Simulation summary

Compound; Symmetry; Theory; Result
Ru2GeGa; P4/mmm; r²SCAN+rVV10; "conventional cell volume 53.56 Å³; number of atoms in the cell 4"
HgCd5Se3Te3; Pm; SevenNet-0 (machine-learned potential); conventional cell volume (12 atoms) 399.1 Å³
Mg2Cd3Hg3Te8; P222; GGA-PBE; conventional cell volume (16 atoms) 576.1 Å³
RuWPt4Al8; C2/m; r2SCAN meta-GGA; conventional cell volume (28 atoms) 430.2 Å³
YPb3; Pm-3m; PET-OMAD-S (machine-learned potential); "conventional cell volume (4 atoms) 111.2 Å³; volume per atom 27.80 Å³"
HfTaIr6; Fm-3m; r2SCAN meta-GGA; "conventional cell volume (Z = 4) 481.3 Å³; volume per atom 15.04 Å³"
Y2Ge3N4; Pma2; r2SCAN meta-GGA; conventional cell volume (Z = 4) 536.4 Å³
alpha-AgNpO2(SeO3); -; r2SCAN meta-GGA; "conventional cell volume (Z = 4) 476.2 Å³; volume per atom 14.88 Å³"
Bi2CoFeO6; P4mm; r²SCAN+U; "conventional cell volume (10 atoms) 132.1 Å³; volume per atom 13.21 Å³"
Ca2SeH2; P-3m1; HSE06 hybrid DFT; "conventional cell volume (Z = 1) 93.65 Å³; volume per atom 18.73 Å³"
SnGe2CSi8; Cm; PET-OMat-S (machine-learned potential); conventional cell volume (24 atoms) 479.9 Å³
VB; Pnma; GGA-PBEsol; "conventional cell volume 71.14 Å³; number of atoms in the cell 8"